Calculated properties

At the r²SCAN level, molybdenum(VI) oxide (P212121) shows a unit cell volume (80 atoms) of 1137 Å³. At the r²SCAN level, AlF3 (P213) shows a unit cell volume of 171.4 Å³ and a number of atoms in the cell of 16. At the r²SCAN level, RhMgSr (I4/mmm) shows a unit cell volume of 291.7 Å³, a number of atoms in the cell of 12 and a volume per atom of 24.31 Å³. At the GGA-PBEsol level, YInS2 (R-3m) shows a unit cell volume (hexagonal axes, 12 atoms) of 294.1 Å³ and a volume per atom of 24.50 Å³. According to r²SCAN, hexagonal FeGe (P6/mmm) has a unit cell volume of 88.02 Å³ and a number of atoms in the cell of 6. At the GGA-PBEsol level, HgAg2SiSSe3 (Cm) shows a unit cell volume (Z = 2) of 387.0 Å³. At the GGA-PBEsol level, CdBaPF (P4/nmm) shows a unit cell volume (Z = 2) of 172.8 Å³. According to LDA, CsNSe (Amm2) has a unit cell volume (Z = 2) of 153.0 Å³. At the r²SCAN level, FeCaF5 (P21/c) shows a unit cell volume (28 atoms) of 396.5 Å³ and a volume per atom of 14.16 Å³. At the PET-OMAD-S (machine-learned potential) level, CuAu-ordered GaP0.5As0.5 (P-4m2) shows a unit cell volume of 85.47 Å³, a number of atoms in the cell of 4 and a volume per atom of 21.37 Å³. According to r²SCAN, TlAgTe (Pnma) has a unit cell volume (Z = 4) of 341.9 Å³. At the r²SCAN level, IrCoNi2Al4 (Pmmm) shows a unit cell volume of 97.80 Å³ and a number of formula units Z of 1.